Simulation summary

RbInICl in R3m was studied in r2SCAN+rVV10, where its E above hull equals 105 meV/atom, its E_coh per atom equals 2.86 eV/atom, its ρ_calc equals 3.88 g/cm^3 and its energy of formation including the spin-orbit interaction equals -1.292 eV/atom.
Within r2SCAN+rVV10, KMgInAs₂ in C2/m is found to have an E above hull of 72 meV/atom, an E_coh per atom of 2.92 eV/atom and a ρ_calc of 3.72 g/cm^3.
Within r2SCAN+U, Ba₃FeRhO₆ in R3̄c is found to have an E above hull of 0.0 meV/atom and a ρ_calc of 6.69 g/cm^3.
Within r2SCAN+U+rVV10, K₂FeBr₄ in P1̄ is found to have an E above hull of 29 meV/atom and a ρ_calc of 3.31 g/cm^3.